DFT results

With MACE-MPA-0 (machine-learned potential), we obtain for Zr2CoN2 (I4/mmm, #139) a unit cell volume of 122.2 Å³, a number of formula units Z of 2 and a volume per atom of 12.22 Å³.
Calculations on HfMoN2 (P-6m2, #187) with PBEsol yield a unit cell volume (Z = 1) of 42.19 Å³.
With EAM (force field), we obtain for MgZr (P4/nmm) (remark: doubtful: it relaxed to a cell whose proportions differ from the given one's by over 8%) a unit cell volume of 89.00 Å³ and a number of formula units Z of 2.
Calculations on PbHg2S3 (P3m1, #156) with r2SCAN (remark: doubtful: two programs disagree under PBEsol) yield a unit cell volume (6 atoms) of 174.1 Å³.